DFT results

Task: estimate the r²SCAN result for Fe replacing In (Fe$_{\mathrm{In}}$) (next to 2 In and 10 Sr) in monoclinic Sr$_7$In$_3$O$_2$ in P2/m, No. 10 (site fraction 1/6).
Answer: density of states within about 0.4 eV of the Fermi energy 0.436 states/eV per atom, spin polarization around the Fermi energy -4.54 %, net spin magnetic moment per cell 3.575 μB and maximum local spin moment 3.282 μB

Q: What does DD-RSH-CAM give for Li replacing Sr (Li$_{\mathrm{Sr}}$) in monoclinic SrZn$_2$(AsO$_4$)$_2$ in P2$_1$/c, No. 14?
A: The (+1/0) defect level above the top of the valence band is 2.54 eV, the donor ionization energy (+1/0) is 5.16 eV, the acceptor ionization energy (0/-1) is 2.70 eV and the (0/-1) defect level below the bottom of the conduction band is 5.00 eV.

Q: What does r²SCAN give for orthorhombic La$_4$AuGe$_3$ in Pmm2, No. 25?
A: The volume dependence of the magnetic moment, ∂ln m/∂ln V is -1.07 and the bulk modulus of elasticity is 65.0 GPa.

Task: estimate the optPBE-vdW result for Ti2ZrSe5Te in P3m1 (+3% biaxial strain in the (0001) plane) (remark: doubtful: the average over energy may be far from the value at the Fermi level itself, and can even change the other way).
Answer: density of states within about 0.2 eV of the Fermi energy 0.285 states/eV per atom

Q: What does r²SCAN give for CuS2 on 6H-SiC(0001)?
A: The interfacial energy per unit area (γ$_{int}$) is 1.02 J/m^2.

Q: What does r²SCAN give for the (110) surface plane of tetragonal NiRhSn$_4$ in I422, No. 97 (spin-restricted)?
A: The surface energy γ is 0.67 J/m^2.

Task: estimate the r2SCAN+SOC result for triclinic C$_5$H$_{15}$B$_{10}$IO$_2$ in P$\bar{1}$, No. 2.
Answer: valence-band spin splitting 0.00 meV, α (VB spin splitting) 0.00 eV Å, energy separation of the spin-split conduction bands 0.00 meV and linear spin-splitting coefficient of the conduction band 0.00 eV Å

Task: estimate the r²SCAN result for the (011) surface of Ba4Y2Cu6O13 in Pmmm (ending in O (out of CuO3) over Ba).
Answer: workfunction 3.31 eV

Q: What does r2SCAN with HSE06 band edges give for N replacing O (N$_{\mathrm{O}}$) in cubic Ca$_6$HfO$_8$ in Fm$\bar{3}$m, No. 225 (on the 24e position, fractional coordinates 0.22, 0, 0)?
A: The acceptor ionization energy (0/-1) is 2.40 eV and the (0/-1) defect level below the bottom of the conduction band is 3.45 eV.

Task: estimate the r2SCAN+rVV10 shifted to the HSE06 gap result for monoclinic C$_2$H$_{12}$FFeN$_6$O$_8$S$_2$ in C2/c, No. 15.
Answer: photon energy hν at the 1 per micron onset of direct absorption 3.40 eV, calculated E$_{onset}$ − E$_g$ 0.13 eV, photon energy hν at the 10 per micron onset of direct absorption 3.96 eV, α$_{dir}$(589 nm) 0.00 per μm and ideal solar cell efficiency η (thickness L = 0.5 μm, direct absorption) 1.7 %

Q: What does r2SCAN+rVV10 and r2SCAN give for K3P in P63/mmc?
A: The position of the strongest infrared absorption band is 173 1/cm, the intensity of the strongest infrared line is 342 km/mol, the combined IR intensity of all vibrational modes is 833 km/mol and the wavenumber of the highest-lying longitudinal polar phonon is 210 1/cm.

Task: estimate the r2SCAN+rVV10 result for rhombohedral Y$_7$FeI$_{12}$ in R$\bar{3}$, No. 148.
Answer: DOS effective mass m$_d$* of the conduction band 2.8 mₑ, effective density of states at the conduction band edge at room temperature 1.1e+20 cm⁻³, spacing of the two lowest conduction bands in the spin channel of the CBM 0.01 eV, opposite-spin CB edge relative to the overall CB minimum 0.05 eV, m$_h$ 2.1 mₑ and hole density-of-states effective mass 2.4 mₑ

Q: What does PET-OMAD-S (machine-learned potential) give for α-AgGaO2 in R-3m (-1% uniaxial strain along [11-20])?
A: The lowest ω$_{opt}$(Γ) (< 0 if imaginary) is 79.24 1/cm.

Task: estimate the r2SCAN+rVV10 with HSE06 band edges result for a vacancy on the Pb sublattice (V$_{\mathrm{Pb}}$) in rock-salt lead telluride in Fm$\bar{3}$m, No. 225 (in the growth limit that most favours this defect) (remark: further charges may be stable).
Answer: defect formation energy E^f for a mid-gap Fermi level 0.04 eV

Q: What does r²SCAN give for rhombohedral LuTiN$_2$ in R$\bar{3}$m, No. 166?
A: The density is 9.335 g/cm3, the mean NN distance is 2.202 Å, the unit-cell edge length a is 3.152 Å, the cell length c is 15.56 Å and the mean Lu-site bond distance (CN = 6) is 2.306 Å.

Task: estimate the r2SCAN+rVV10 result for the (001) surface plane of tetragonal PtScTe in P4/nmm, No. 129.
Answer: surface energy γ 0.37 J/m^2